Simulation summary

TiV3Mo4Pd4 in I4mm, tetragonal was studied in HSE, where its unit cell volume equals 352.4 Å³ and its number of formula units Z equals 2.
MAX-phase Ti2GaC was studied in GGA-PBEsol, where its unit cell volume (8 atoms) equals 107.0 Å³ and its volume per atom equals 13.38 Å³.
Within r²SCAN, KLaO in P4/nmm, tetragonal is found to have a unit cell volume of 245.9 Å³ and a number of formula units Z of 2.
BaEu4Na in P4/mmm, tetragonal was studied in PET-OMat-S (machine-learned potential), where its unit cell volume (Z = 1) equals 277.6 Å³.
LiCa2Ag in Fm-3m, cubic was studied in GGA-PBE, where its unit cell volume equals 437.8 Å³ and its number of atoms in the cell equals 16.
Pt2B in Fm-3m, cubic was studied in DFT-LDA, where its unit cell volume equals 149.7 Å³ and its number of atoms in the cell equals 12.
Mg2TaWN5 in Cm, monoclinic was studied in r²SCAN, where its unit cell volume (18 atoms) equals 202.5 Å³ and its volume per atom equals 11.25 Å³.
Within OFR2, pyrite-type NiSe2 in Pa-3 is found to have a unit cell volume (Z = 4) of 201.4 Å³ and a volume per atom of 16.78 Å³.
Within PBE0, Ba3Bi4O12 in P4/mmm, tetragonal is found to have a unit cell volume (Z = 1) of 308.8 Å³.
Within r2SCAN+D4, tetragonal WSi2 in I4/mmm, tetragonal is found to have a unit cell volume of 79.86 Å³ and a number of formula units Z of 2.
MgMn2GeO6 in R3, rhombohedral was studied in MACE-MPA-0 (machine-learned potential) (remark: not the ground state), where its unit cell volume (hexagonal axes) equals 314.8 Å³ and its number of formula units Z equals 3.
Within r²SCAN, BaSr3Zr4O12 in Pm, monoclinic is found to have a unit cell volume (20 atoms) of 283.0 Å³.
Within r2SCAN+rVV10, Sc5GeTe5 in C2/m, monoclinic is found to have a unit cell volume of 576.8 Å³ and a number of formula units Z of 2.
Within r²SCAN, GaSbO3 in Pcca, orthorhombic is found to have a unit cell volume (20 atoms) of 267.8 Å³.
Within r²SCAN, CuCrS2 in R3m, rhombohedral is found to have a unit cell volume (hexagonal axes, Z = 3) of 196.0 Å³ and a volume per atom of 16.33 Å³.
Within HISS, LuYBi2 in C2/m, monoclinic is found to have a unit cell volume (Z = 2) of 245.4 Å³.
MgCd4Se5 in I-4, tetragonal was studied in r2SCAN+D4, where its unit cell volume equals 559.6 Å³ and its number of atoms in the cell equals 20.
Within r2SCAN+rVV10, SrZnPF in P4/nmm, tetragonal is found to have a unit cell volume (8 atoms) of 143.0 Å³ and a volume per atom of 17.88 Å³.
AlB2P2Sb in P3m1, trigonal was studied in vdW-DF3-opt2, where its unit cell volume equals 101.0 Å³ and its number of formula units Z equals 1.
Within GGA-PBEsol, MgZrRh in Pnma is found to have a unit cell volume (12 atoms) of 213.2 Å³ and a volume per atom of 17.76 Å³.
Within MACE-MPA-0 (machine-learned potential), Sc3RuCoGa4 in P-6, hexagonal is found to have a unit cell volume of 148.4 Å³ and a number of formula units Z of 1.
Within GGA-PBEsol, Ta2NbN3 in R32, rhombohedral is found to have a unit cell volume (hexagonal axes) of 191.7 Å³ and a number of formula units Z of 3.
ZnFe2TcO6 in R3 was studied in r²SCAN, where its unit cell volume (hexagonal axes) equals 311.7 Å³ and its number of atoms in the cell equals 30.
Within GGA-PBE, β-Sn3N4 is found to have a unit cell volume (Z = 2) of 240.2 Å³.